Calculated properties

PET-OMat-S (machine-learned potential) run on V3As2Se3 (space group P-62m), +3% shear strain between [0001] and [1-100] (remark: not the ground state) finished: total energy per atom referenced to zero strain = 0.660 meV/atom, σ_shear = 0.479 GPa
GFN1-xTB (tight binding) run on palladium (Pd), (001) in-plane biaxial strain of +2.25% finished: total energy per atom referenced to zero strain = -1.106 meV/atom, average in-plane stress (σ_xx + σ_yy)/2 (tensile > 0) = 0.168 GPa
PET-MAD-S 1.6 (machine-learned potential) run on HfTiNb2N4 (space group P2/m, no. 10), (001) in-plane biaxial strain of +1.5% finished: total energy per atom referenced to zero strain = 4.505 meV/atom, average in-plane stress (σ_xx + σ_yy)/2 (tensile > 0) = 4.474 GPa
PET-MAD-S 1.6+D3(BJ) (machine-learned potential) run on delafossite AgInO2 (space group R-3m), +1% biaxial strain in the (0001) plane, other dimensions held finished: total energy per atom referenced to zero strain = 2.201 meV/atom, average in-plane stress (σ_xx + σ_yy)/2 (tensile > 0) = 2.358 GPa
Stillinger-Weber (force field) run on wurtzite zinc sulphide (space group P63mc, no. 186), -3% biaxial strain in (0001), no Poisson relaxation finished: total energy per atom referenced to zero strain = 29.16 meV/atom, average in-plane stress (σ_xx + σ_yy)/2 (tensile > 0) = -9.925 GPa
DFT (LDA) run on cadmium metaarsenate (CdAs2O6) (space group P-31m, no. 162), +1.5% uniaxial strain parallel to [0001] finished: total energy per atom referenced to zero strain = 1.154 meV/atom, tension-positive uniaxial stress = 2.262 GPa
EAM (force field) run on B2 cobalt aluminide (space group Pm-3m, no. 221), +2% uniaxial strain parallel to [001] finished: total energy per atom referenced to zero strain = 2.663 meV/atom, tension-positive uniaxial stress = 3.967 GPa
DFT-PBEsol run on hcp zinc, (0001) in-plane biaxial strain of -1.2% (remark: doubtful) finished: total energy per atom referenced to zero strain = 3.467 meV/atom
EAM (force field) run on FeCoPtNi (space group Pmmm, no. 47), sheared by +1.5% between the [010] and [100] axes finished: total energy per atom referenced to zero strain = 0.758 meV/atom, σ_shear = 1.383 GPa
DFT-r2SCAN run on NaNbN2 (space group R-3m, no. 166), +1% uniaxial strain parallel to [1-100] finished: total energy per atom referenced to zero strain = 1.395 meV/atom, tension-positive uniaxial stress = 3.957 GPa
PET-OMAD-S (machine-learned potential) run on beta-sodium azide, (0001) in-plane biaxial strain of +0.8% finished: total energy per atom referenced to zero strain = 0.209 meV/atom, average in-plane stress (σ_xx + σ_yy)/2 (tensile > 0) = 0.295 GPa
PET-OMat-S (machine-learned potential) run on CuBiS2 (space group Pnma), +3.6% biaxial strain in the (001) plane finished: total energy per atom referenced to zero strain = 10.19 meV/atom, average in-plane stress (σ_xx + σ_yy)/2 (tensile > 0) = 1.969 GPa